Computed values

[r2SCAN + SOC] ordered Mg0.125Cd0.875O (P3m1) (remark: The undoped crystal's own electrons and holes change the coefficient by 10 μV/K or more up to 10¹⁹ per cm³ at 600 K and up to 10²⁰ at 900 K, and the second set's often at heavier doping and lower temperature too. Those values, of which some even have their sign reversed, hang on the gap, and on giving electrons and holes the same relaxation time. r2SCAN usually makes a gap too narrow. HSE06 gives these bands a gap of 1.45 eV): Seebeck coefficient at zero doping and T = 300 K = -715 μV/K, Seebeck coefficient at zero doping and T = 600 K = -349 μV/K, Seebeck coefficient at zero doping and T = 900 K = -236 μV/K
[HSE06 + SOC] AgCuGa2O4 (silver copper gallium oxide) (P-6m2): intrinsic S_aa(900 K) = -353 μV/K, intrinsic Seebeck coefficient along the c axis at 900 K = -959 μV/K
[r2SCAN + SOC] Cs2PdC2 (P-3m1): intrinsic S_aa(900 K) = -1110 μV/K, intrinsic Seebeck coefficient along the c axis at 900 K = 130 μV/K
[r2SCAN + SOC] In3AsP2 (Cc) (remark: The undoped crystal's own electrons and holes change the coefficient by 10 μV/K or more up to 10¹⁸ per cm³ at 900 K, and the second set's often at heavier doping and lower temperature too. Those values hang on the gap, and on giving electrons and holes the same relaxation time. r2SCAN usually makes a gap too narrow. HSE06 gives these bands a gap of 1.02 eV): S (undoped, highest-σ direction, 600 K) = -434 μV/K, S (undoped, highest-σ direction, 900 K) = -269 μV/K, S (undoped, second-best conducting axis, 600 K) = -449 μV/K, S (undoped, second-best conducting axis, 900 K) = -278 μV/K, S (undoped, third-best conducting axis, 600 K) = -455 μV/K, S (undoped, third-best conducting axis, 900 K) = -283 μV/K
[HSE06 + SOC] ScRhSi2 (scandium rhodium silicide) (Pnma): Seebeck coefficient at zero doping and T = 300 K = 0 μV/K, Seebeck coefficient at zero doping and T = 600 K = 3 μV/K, Seebeck coefficient at zero doping and T = 900 K = 6 μV/K
[HSE06 + SOC] In4GeSb2Te (I-42m): intrinsic S_aa(300 K) = -320 μV/K, intrinsic S_aa(600 K) = -166 μV/K, intrinsic S_aa(900 K) = -123 μV/K, intrinsic Seebeck coefficient along the c axis at room temperature = -312 μV/K, intrinsic Seebeck coefficient along the c axis at 600 K = -161 μV/K, intrinsic Seebeck coefficient along the c axis at 900 K = -116 μV/K
[r2SCAN + SOC] AgCuGa2Te2Se2 (C2) (remark: The undoped crystal's own electrons and holes change the coefficient by 10 μV/K or more up to 10¹⁸ per cm³ at 600 K and up to 10¹⁹ at 900 K, and the second set's often at heavier doping and lower temperature too. Those values, of which some even have their sign reversed, hang on the gap, and on giving electrons and holes the same relaxation time. r2SCAN usually makes a gap too narrow. HSE06 gives these bands a gap of 1.07 eV): Seebeck coefficient at zero doping and T = 300 K = -636 μV/K, Seebeck coefficient at zero doping and T = 600 K = -326 μV/K, Seebeck coefficient at zero doping and T = 900 K = -223 μV/K
[HSE06 + SOC] Y2Cl3 (yttrium chloride) (C2/m): S (undoped, highest-σ direction, 600 K) = -784 μV/K, S (undoped, highest-σ direction, 900 K) = -536 μV/K
[HSE06 + SOC] HgAsP (P3m1): Seebeck coefficient at zero doping and T = 300 K = -360 μV/K, Seebeck coefficient at zero doping and T = 600 K = -191 μV/K, Seebeck coefficient at zero doping and T = 900 K = -134 μV/K
[r2SCAN + SOC] Sr3As2 (strontium arsenide) (Pnma) (remark: The undoped crystal's own electrons and holes change the coefficient by 10 μV/K or more up to 10¹⁸ per cm³ at 900 K, and the second set's often at heavier doping and lower temperature too. Those values hang on the gap, and on giving electrons and holes the same relaxation time. r2SCAN usually makes a gap too narrow): Seebeck coefficient at zero doping and T = 600 K = -369 μV/K, Seebeck coefficient at zero doping and T = 900 K = -214 μV/K
[r2SCAN + SOC] AgBO2 (Cc): Seebeck coefficient at zero doping and T = 900 K = -210 μV/K
[HSE06 + SOC] Ag2SrGeS4 (I222): intrinsic S_aa(900 K) = -214 μV/K, undoped b-axis Seebeck coefficient at 900 K = -80 μV/K, intrinsic Seebeck coefficient along the c axis at 900 K = -316 μV/K
[r2SCAN + SOC] Ga4HgAs4S (R3m) (remark: The undoped crystal's own electrons and holes change the coefficient by 10 μV/K or more up to 10¹⁸ per cm³ at 900 K, and the second set's often at heavier doping and lower temperature too. Those values hang on the gap, and on giving electrons and holes the same relaxation time. r2SCAN usually makes a gap too narrow. HSE06 gives these bands a gap of 1.01 eV): intrinsic S_aa(300 K) = -577 μV/K, intrinsic S_aa(600 K) = -338 μV/K, intrinsic S_aa(900 K) = -230 μV/K, intrinsic Seebeck coefficient along the c axis at room temperature = -972 μV/K, intrinsic Seebeck coefficient along the c axis at 600 K = -515 μV/K, intrinsic Seebeck coefficient along the c axis at 900 K = -358 μV/K
[HSE06 + SOC] Ba-Mg-Bi compound BaMg2Bi2 (P-3m1): Seebeck coefficient at zero doping and T = 600 K = -51 μV/K, Seebeck coefficient at zero doping and T = 900 K = -41 μV/K
[r2SCAN + SOC] HgCu2GeTe2S2 (Fmm2) (remark: The undoped crystal's own electrons and holes change the coefficient by 10 μV/K or more up to 10²⁰ per cm³ at 300 K, up to 10²⁰ at 600 K and up to 10²¹ at 900 K, and the second set's often at heavier doping and lower temperature too. Those values, of which some even have their sign reversed, hang on the overlap, and on giving electrons and holes the same relaxation time. r2SCAN can close a real gap. HSE06 gives these bands a gap of 0.40 eV): intrinsic Seebeck coefficient along the c axis at room temperature = 4 μV/K, intrinsic Seebeck coefficient along the c axis at 600 K = -26 μV/K, intrinsic Seebeck coefficient along the c axis at 900 K = -51 μV/K
[HSE06 + SOC] ordered Mg0.5Hg0.5S (R3m): Seebeck coefficient at zero doping and T = 900 K = -618 μV/K
[HSE06 + SOC] Zr2NiP2 (zirconium nickel phosphide) (P6_3/mmc): Seebeck coefficient at zero doping and T = 300 K = -7 μV/K, Seebeck coefficient at zero doping and T = 600 K = -16 μV/K, Seebeck coefficient at zero doping and T = 900 K = -24 μV/K
[r2SCAN + SOC] hexagonal Na3Sb (remark: The undoped crystal's own electrons and holes change the coefficient by 10 μV/K or more up to 10¹⁸ per cm³ at 900 K, and the second set's often at heavier doping and lower temperature too. Those values hang on the gap, and on giving electrons and holes the same relaxation time. r2SCAN usually makes a gap too narrow. HSE06 gives these bands a gap of 0.85 eV): intrinsic S_aa(600 K) = -499 μV/K, intrinsic S_aa(900 K) = -344 μV/K, intrinsic Seebeck coefficient along the c axis at 600 K = -713 μV/K, intrinsic Seebeck coefficient along the c axis at 900 K = -480 μV/K
[HSE06 + SOC] AgCd2GaSe4 (silver cadmium gallium selenide) (I-42m): intrinsic S_aa(900 K) = -605 μV/K, intrinsic Seebeck coefficient along the c axis at 900 K = -585 μV/K
[r2SCAN + SOC] ordered GeTe0.8Se0.2 (C2/m) (remark: The undoped crystal's own electrons and holes change the coefficient by 10 μV/K or more up to 10¹⁸ per cm³ at 300 K, up to 10¹⁹ at 600 K and up to 10²⁰ at 900 K, and the second set's often at heavier doping and lower temperature too. Those values hang on the gap, and on giving electrons and holes the same relaxation time. r2SCAN usually makes a gap too narrow. HSE06 gives these bands a gap of 0.28 eV): S (undoped, highest-σ direction, 300 K) = 125 μV/K, S (undoped, highest-σ direction, 600 K) = 105 μV/K, S (undoped, highest-σ direction, 900 K) = 74 μV/K, S (undoped, second-best conducting axis, 300 K) = 91 μV/K, S (undoped, second-best conducting axis, 600 K) = 49 μV/K, S (undoped, second-best conducting axis, 900 K) = 53 μV/K
[HSE06 + SOC] YZnGe (yttrium zinc germanide) (P6_3/mmc): Seebeck coefficient at zero doping and T = 600 K = -13 μV/K, Seebeck coefficient at zero doping and T = 900 K = -18 μV/K
[HSE06 + SOC] Bi2O2S (Pnnm): intrinsic S_aa(900 K) = -440 μV/K, undoped b-axis Seebeck coefficient at 900 K = -700 μV/K, intrinsic Seebeck coefficient along the c axis at 900 K = -298 μV/K
[HSE06 + SOC] La-Mg-Ga compound LaMgGa (P-62m): Seebeck coefficient at zero doping and T = 300 K = -14 μV/K, Seebeck coefficient at zero doping and T = 600 K = -8 μV/K, Seebeck coefficient at zero doping and T = 900 K = -2 μV/K
[HSE06 + SOC] Ag2InAlTe4 (silver indium aluminum telluride) (I-4): intrinsic S_aa(900 K) = -448 μV/K, intrinsic Seebeck coefficient along the c axis at 900 K = -405 μV/K
[r2SCAN + SOC] spinel Sn3N4 (Fd-3m) (remark: The undoped crystal's own electrons and holes change the coefficient by 10 μV/K or more up to 10¹⁹ per cm³ at 900 K, and the second set's often at heavier doping and lower temperature too. Those values, of which some even have their sign reversed, hang on the gap, and on giving electrons and holes the same relaxation time. r2SCAN usually makes a gap too narrow. HSE06 gives these bands a gap of 1.64 eV): Seebeck coefficient at zero doping and T = 600 K = -584 μV/K, Seebeck coefficient at zero doping and T = 900 K = -364 μV/K
[r2SCAN + SOC] NbAgTeO6 (P-31c) (remark: The undoped crystal's own electrons and holes change the coefficient by 10 μV/K or more up to 10¹⁸ per cm³ at 600 K and up to 10¹⁹ at 900 K, and the second set's often at heavier doping and lower temperature too. Those values, of which some even have their sign reversed, hang on the gap, and on giving electrons and holes the same relaxation time. r2SCAN usually makes a gap too narrow. HSE06 gives these bands a gap of 1.99 eV): Seebeck coefficient at zero doping and T = 600 K = -495 μV/K, Seebeck coefficient at zero doping and T = 900 K = -385 μV/K
[HSE06 + SOC] MoW3Se6S2 (P3m1): Seebeck coefficient at zero doping and T = 600 K = -169 μV/K, Seebeck coefficient at zero doping and T = 900 K = -127 μV/K
[HSE06 + SOC] Bi2Se2S (Immm): Seebeck coefficient at zero doping and T = 300 K = -28 μV/K, Seebeck coefficient at zero doping and T = 600 K = -30 μV/K, Seebeck coefficient at zero doping and T = 900 K = -59 μV/K
[r2SCAN + SOC] Cs2Pd3S4 (cesium palladium sulfide) (Fmmm) (remark: The undoped crystal's own electrons and holes change the coefficient by 10 μV/K or more up to 10¹⁸ per cm³ at 900 K, and the second set's often at heavier doping and lower temperature too. Those values hang on the gap, and on giving electrons and holes the same relaxation time. r2SCAN usually makes a gap too narrow. HSE06 gives these bands a gap of 2.35 eV): Seebeck coefficient at zero doping and T = 900 K = -659 μV/K
[HSE06 + SOC] cubic BiAuCa: Seebeck coefficient at zero doping and T = 300 K = -41 μV/K, Seebeck coefficient at zero doping and T = 600 K = -65 μV/K, Seebeck coefficient at zero doping and T = 900 K = -77 μV/K
[r2SCAN + SOC] Na2PdC2 (sodium palladium carbide) (P-3m1) (remark: The undoped crystal's own electrons and holes change the coefficient by 10 μV/K or more up to 10¹⁹ per cm³ at 900 K, and the second set's often at heavier doping and lower temperature too. Those values hang on the gap, and on giving electrons and holes the same relaxation time. r2SCAN usually makes a gap too narrow. HSE06 gives these bands a gap of 1.49 eV): intrinsic S_aa(600 K) = -813 μV/K, intrinsic S_aa(900 K) = -541 μV/K, intrinsic Seebeck coefficient along the c axis at 600 K = -194 μV/K, intrinsic Seebeck coefficient along the c axis at 900 K = -135 μV/K
[HSE06 + SOC] Sr3Al2Ge2 (Immm): intrinsic S_aa(300 K) = -8 μV/K, intrinsic S_aa(600 K) = -15 μV/K, intrinsic S_aa(900 K) = -21 μV/K, undoped b-axis Seebeck coefficient at room temperature = 7 μV/K, undoped b-axis Seebeck coefficient at 600 K = 12 μV/K, undoped b-axis Seebeck coefficient at 900 K = 14 μV/K